Simulation summary

compound; space group; case; functional; remark; result; experiment
orthorhombic C₂H₆N₂O; P2₁2₁2₁; -; r2SCAN+rVV10; -; "electron DOS effective mass 1.3 m_0; effective density of states in the conduction band at 300 K 3.5e+19 cm⁻³; ΔE to next CB 0.31 eV; hole effective mass mh* 5.3 m_0; m*_DOS,h 7.7 m_0; effective density of states in the valence band at 300 K 5.3e+20 cm⁻³"; -
scheelite-type potassium pertechnetate; -; -; r2SCAN + spin-orbit coupling; -; "spin splitting of the valence band 0.00 meV; valence-band spin-splitting constant 0.00 eV Å; conduction band spin-splitting energy 0.00 meV; CB spin-splitting coefficient α 0.00 eV Å"; -
trigonal ScNaTe₂; P-3m1; -; DFT (PBEsol); -; lowest zone-centre optic mode frequency (negative when imaginary) 92.90 cm⁻¹; -
triclinic Ni₅(SeO₃)₄Br₂; P-1; -; r2SCAN+U; -; bulk elastic modulus 58 GPa; -
rhombohedral GaAl₃P₂Bi₂; R3m; -; DFT (LDA); -; lowest zone-centre optic mode frequency (negative when imaginary) 30.26 cm⁻¹; -
perovskite rubidium manganese fluoride; -; -; PBE0; -; εs 8.6; static permittivity = 9.02 (300 K, from infrared reflection analysis, infrared reflectivity)
(100) tetragonal Fr₂MoOCl₅ surface; I4mm; 7.3 Å thick; DFT (PBEsol); -; E_surf 0.09 J/m²; -
tetragonal MgSnZn₂Te₄; I-4; -; HSE12+SOC; -; calculated E_gap 1.31 eV; -
Sc2AlN3; Cmcm; -; DFT (r2SCAN); -; lowest zone-centre optic mode frequency (negative when imaginary) -61.23 cm⁻¹; -
rhombohedral manganese phosphorus trisulfide; R-3; at T = 600 K; r2SCAN+rVV10; -; "a-axis lattice thermal conductivity of a single 100 nm grain 2.4 W/(m K); lattice thermal conductivity along the b axis within a single 100 nm grain 2.4 W/(m K); κL along c in a single 100 nm grain 0.55 W/(m K)"; -
orthorhombic Pd₃PtB; Imma; -; DFT (r2SCAN); -; V/N 13.8 Å³ per atom; -
SnSe2 on MgAl2S4; -; -; HSE06 with r2SCAN's spin-orbit shift; -; "calculated Eg(MgAl₂S₄) 3.02 eV; calculated Eg(SnSe₂) 1.45 eV"; -
rhombohedral Sr₂FePtO₆; R-3; -; hybrid DFT (HSE06); -; "calculated Eg (direct) 0.50 eV; density 7.17 g/cc; energy above the convex hull of competing phases 52 meV atom⁻¹"; -
orthorhombic SiSeS; Pna2₁; -; HSE06+D3; -; "strongest IR-active phonon frequency from the HSE06 hybrid functional 467 cm⁻¹; IR intensity of the strongest mode (HSE06) 616 km/mol per formula unit; total IR intensity per unit volume (HSE06) 13.81 km/mol per Å³; HSE06-calculated ratio of the strongest infrared line's strength to the summed strength of all lines 60 %; ω_max(Γ) in HSE06 without LO-TO splitting 618 cm⁻¹"; -
HfZrO4; P-4m2; Al on Zr's site; DD-RSH-CAM; -; "charge-state transition level (1+/1-) referenced to the VBM 2.09 eV; charge-state transition level (1+/1-) under the CBM 4.85 eV"; -
orthorhombic Zr₂ZnIn; Pmmm; -; DFT (r2SCAN); -; V/N 20.2 Å³ per atom; -
cubic SiC₂N₄ (110)/tetragonal CuAlSe₂ (110) stack; -; -; r2SCAN+rVV10 with HSE06 band edges; -; "valence band step from CuAlSe₂ to SiC₂N₄ -2.87 eV; conduction band step from CuAlSe₂ to SiC₂N₄ 0.382 eV"; -
rhombohedral Ba₉Y₂Si₆O₂₄; R-3; -; r2SCAN+rVV10; -; formation enthalpy -3.39 eV/atom; -
BaSn2Cl6; C2/m; -; r2SCAN+rVV10; -; "electron effective mass along the b axis 0.26 m_0; me* along a 1.1 m_0"; -
C8H4F4N2O4; C2/c; -; r2SCAN+rVV10; -; "E_above_hull 535 meV atom⁻¹; cohesion energy 4.81 eV/atom; density 1.98 g/cc"; -
tetragonal La₂AsS; P4/mmm; -; DFT (PBEsol); without LO-TO splitting; highest optical phonon frequency at Γ 225 cm⁻¹; -
Ba2Pb; Pnma; -; DFT (r2SCAN); -; bulk elastic modulus 20 GPa; -
Cu₄₆Zr₄₆Al₈ metallic glass; -; -; DFT (r2SCAN); a learned potential made the glass; density 7.06 g/cc; -
tetragonal Y₄Ru₃Ag; P4/mmm; -; DFT (r2SCAN); -; "Y 4d partial density of states at the Fermi level per eV per Y atom 0.34; Ru 4d partial density of states at the Fermi level per eV per Ru atom 0.35; Ag 4d partial density of states at the Fermi level per eV per Ag atom 0.034"; -
cubic perovskite SrTaO₃; -; +3% isotropic strain within the (110) plane; PET-MAD-S 1.6 (machine-learned potential); -; V/N 13.5 Å³ per atom; -
rhombohedral Te₄O₉; R-3; electrons; HSE06 + spin-orbit coupling; -; "Seebeck coefficient α for a doping density of 1e+18/cm³ at 900 K -648 μV K⁻¹; Seebeck coefficient α for a doping density of 1e+19/cm³ at 900 K -450 μV K⁻¹; Seebeck coefficient α for a doping density of 1e+20/cm³ at 900 K -255 μV K⁻¹; Seebeck coefficient α for a doping density of 1e+21/cm³ at 900 K -81 μV K⁻¹"; -
rhombohedral Mg₃TiO₅; R-3m; -; r2SCAN+rVV10; -; formation enthalpy -3.16 eV/atom; -
amorphous Si oxynitride with 35% N; -; -; r2SCAN+rVV10; a learned potential made the glass; "density 2.569 g/cc; Young modulus 127 GPa; avg. CN of cations 3.99; average bond distance 1.674 Å; energy of formation from the elements -2.18 eV/atom"; -
Pmn21 WTe2(001) on F-43m BeSe(111)B, fit 4; -; -; r2SCAN+rVV10; this method failed a lab check: work of separation; work of separation (WoS) 0.463 J/m²; -
tetragonal La₂Rh₄Ge₃Bi; P-4m2; -; DFT (r2SCAN); -; "La 5d partial density of states at the Fermi level per eV per La atom 0.56; La 4f partial density of states at the Fermi level per eV per La atom 0.061; Rh 4d partial density of states at the Fermi level per eV per Rh atom 0.42; Ge 4s partial density of states at the Fermi level per eV per Ge atom 0.044; Ge 4p partial density of states at the Fermi level per eV per Ge atom 0.34; Bi 6s partial density of states at the Fermi level per eV per Bi atom 0.034"; -
tetragonal La₅InTe₈; I-4; -; r2SCAN+rVV10; -; calculated SOC-corrected minimum direct gap 1.19 eV; -
cubic MnCo₂Al; Fm-3m; -; DFT (LDA); -; "electronic density of states near the Fermi level (within about 0.4 eV) 0.768 states/eV per atom; spin polarization near EF 71.36 %; largest atomic spin magnetic moment 2.516 Bohr magnetons"; -